First-principles data

Within DFT-PBEsol, half-Heusler FeNbSb (pressurized to 12 GPa) is found to have a cell volume per atom of 16 Å3/atom.

Within r²SCAN+rVV10, trigonal thallium yttrium tin chloride TlYSnCl6 [P3] is found to have a cell volume per atom of 25 Å3/atom.

trigonal NbCsO2F2 [P31m] was studied in r²SCAN+rVV10, where its cell volume per atom equals 18 Å3/atom.

Within r²SCAN+rVV10, tetragonal aluminum sulfide AlS4 [I4_1/amd] is found to have a cell volume per atom of 24 Å3/atom.

Within DFT (r2SCAN), cubic intermetallic Ra2Pt [Fd-3m] is found to have a cell volume per atom of 49 Å3/atom.

rhombohedral lithium yttrium sulfide LiYS2 [R-3m] was studied in r²SCAN+rVV10, where its cell volume per atom equals 20 Å3/atom.

Within PET-OMat-S (machine-learned potential), Fe2NiPt5 [I4/mmm] is found to have a cell volume per atom of 14 Å3/atom.

Within DFT-PBEsol, tetragonal intermetallic NiRhAl2 [P4/mmm] is found to have a cell volume per atom of 13 Å3/atom.